Calculated properties

According to DFT (r2SCAN), Na<sub>2</sub>HfSe<sub>2</sub>S (C2/m) has an electron DOS mass m<sub>de</sub> of 0.73 mₑ, an electron effective density of states (Nc) at 300 K of 1.6e+19 per cm³, an energy separation between the two lowest conduction bands of 0.30 eV, an effective mass of holes of 0.80 mₑ, a m<sub>h</sub>* (DOS) of 1.6 mₑ and an effective density of states at the valence band edge at 300 K of 5.3e+19 per cm³.

At the Boltzmann equation in r2SCAN+rVV10 level, Tl<sub>2</sub>MgSnTe<sub>4</sub> (I-42m) (temperature: 300) shows a r²SCAN+rVV10 κ<sub>l</sub>,avg at T = 300 K of 0.37 W/m·K, a worst-direction phonon thermal conductivity k<sub>ph</sub> at 300 K (Boltzmann transport, r2SCAN) of 0.28 W/m·K, a r2SCAN Boltzmann-transport lattice thermal conductivity anisotropy (highest/lowest direction) at 300 K of 2.05, a ⟨Γ/ω⟩ (phonon BTE, r2SCAN, 300 K) of 6.91 % and an off-diagonal share of the lattice thermal conductivity at 300 K from r2SCAN Boltzmann transport of 18.97 %.

According to DFT (r2SCAN), Ca<sub>2</sub>Ir<sub>4</sub>PtB<sub>4</sub> (Fmmm) has a C11 of 417 GPa, a C12 of 93.9 GPa, a C13 of 111 GPa, a C22 of 280 GPa, a C23 of 128 GPa and a C33 of 435 GPa.

At the DFT (r2SCAN) level, Zr4Cu3 (I4/mmm) shows a near-Fermi-level density of states (DOS, window half-width ≈ 0.2 eV) of 0.616 states/eV per atom.

According to DFT (r2SCAN), CsZn4SbO7 (P63mc) has a VB1–VB2 splitting of 0.00 eV.

According to DFT (r2SCAN), KB3S5 (P1) (-1.2% uniaxial strain along [010]) has a lowest zone-center optical phonon frequency (negative if imaginary) of 76.23 cm⁻¹.

At the hybrid DFT (HSE06) level, LaAgTe<sub>2</sub> (P2<sub>1</sub>/c) shows a calculated E<sub>g</sub>^dir of 1.95 eV, a calculated band-gap energy (incl. SOC) of 1.73 eV and a calculated lowest direct bandgap including spin-orbit interaction of 1.73 eV.

According to RPA+ on HSE06's orbitals, Ge<sub>i</sub> diffusion in zincblende aluminum arsenide (2+ charge state) has a migration energy barrier for 3D percolation of 1.58 eV.

According to DFT (r2SCAN), Y<sub>3</sub>Mg<sub>3</sub>PtCuAg (P-6) has a shear elastic modulus of 22.7 GPa, a Young modulus of 61.3 GPa, a Poisson ratio of 0.35, a mass density of 5.90 g/cm^3, a bulk modulus B of 67.3 GPa and an A^U of 1.5.

According to DFT (r2SCAN), Mg2NiAu3 (R-3m) has a lowest zone-center optical phonon frequency (negative if imaginary) of -38.88 cm⁻¹.

According to DFT (r2SCAN), BaCaAu<sub>2</sub>In (I-4m2) has a magnitude of C<sub>Q</sub>(Ca) of 2.42 MHz, a highest ν<sub>NQR</sub>(Ca) of 0.519 MHz, an EFG V<sub>zz</sub> (In) of -1.00 ×10²¹ V/m², an electric field gradient asymmetry η at the indium nucleus of 0.00, a magnitude of C<sub>Q</sub>(In) of 18.8 MHz and a highest ν<sub>NQR</sub>(In) of 3.13 MHz.

At the r2SCAN shifted to the HSE06 gap level, SrAg<sub>2</sub>InF<sub>8</sub> (P-1) shows an absorption threshold for vertical transitions at α = 10 μm⁻¹ of 0.51 eV, a direct absorption coefficient at 589 nm of 1.0 per μm and an ideal solar conversion efficiency of a 0.5 micron thick PV cell without phonon-assisted absorption of 7.3 %.